Computed values

Rh<sub>5</sub>GaP [P4/mmm, #123]
functional: r2SCAN+rVV10
average volume per atom: 14 A^3/atom

Pd<sub>4</sub>Au<sub>3</sub>In<sub>2</sub> [C2/m, #12], (100) slab, 8.3 Å film
functional: WC
work function Φ: 4.7 eV